Cu2ZrSe2S in C2/m
functional: DFT (r2SCAN)
46 component of the elastic stiffness tensor in Voigt notation: 2.2 GPa

Ag$_5$BiSe$_5$ in #12
functional: DFT (r2SCAN)
interband imaginary permittivity ε″ at 3 eV: 13
interband imaginary permittivity ε″ at 5 eV: 7.0

PbBeSiO$_4$ in #8
functional: DFT (r2SCAN)
per-atom electron population of the occupied O(2p) states: 5.1
mean energy of the filled oxygen 2p states measured from the valence band edge: -2.75 eV

Zr$_2$MoAu in #123
functional: PET-MAD-S 1.6 (machine-learned potential)
ΔE$_f$: -0.4 eV atom⁻¹

copper disulfide in #62
functional: r2SCAN+rVV10
ΔE$_f$: -0.2 eV atom⁻¹

Sc$_2$TiB$_6$ in #191
functional: rSCAN
remark: doubtful: it includes the strain energy of another functional's geometry
ΔE$_f$: -1.0 eV atom⁻¹

SrMgO$_2$ in #62
functional: DFT (r2SCAN)
bulk modulus B$_0$: 66 GPa

ErYO$_2$(CN$_2$) in #156
functional: DFT (r2SCAN)
remark: 4f levels left out
calculated minimum direct band gap: 4.39 eV

Ag3Sc(PO4)2 in C2/m
functional: r2SCAN+rVV10
total magnetic moment per atom: 0.0 μB/atom

ScRu3Ga2 in Cmmm
functional: DFT (r2SCAN)
L* value: 71
a* value: 0.00
CIELAB b*: -4
chroma C*: 4

LiAg$_3$Ru$_2$O$_6$ in #12
functional: DFT (r2SCAN)
magnetisation μ$_{0M}$: 0.32 T
spin polarization ratio at the Fermi level: -100 %

Mg3In4Ga in I4/mmm
functional: DFT (r2SCAN)
cell volume per atom: 23 A^3/atom